{"formula": "rutile vanadium dioxide", "sg": "P4₂/mnm", "xc": "r2SCAN meta-GGA", "site magnetic moment (max.) [μ_B]": 0.89, "magnetisation μ_0M [T]": 0.40, "magnitude of the spin polarization at the Fermi level [%]": 100, "min(E_non-FM) − E_FM [meV per magnetic atom]": 20}
{"formula": "Mn₂RhC", "sg": "P6₃/mmc", "xc": "r2SCAN meta-GGA", "site magnetic moment (max.) [μ_B]": 2.69, "magnetisation μ_0M [T]": 0.00, "magnitude of the spin polarization at the Fermi level [%]": 0.00, "min(E_non-FM) − E_FM [meV per magnetic atom]": -48}
{"formula": "CrSI", "sg": "Pmmn", "xc": "r²SCAN+rVV10", "remark": "the magnetic order is undecided", "site magnetic moment (max.) [μ_B]": 2.80, "magnetisation μ_0M [T]": 0.46, "min(E_non-FM) − E_FM [meV per magnetic atom]": 0.0}
{"formula": "Co25Al4", "sg": "I-43m", "xc": "r2SCAN meta-GGA", "site magnetic moment (max.) [μ_B]": 1.86, "magnetisation μ_0M [T]": 1.55, "magnitude of the spin polarization at the Fermi level [%]": 65, "min(E_non-FM) − E_FM [meV per magnetic atom]": 17}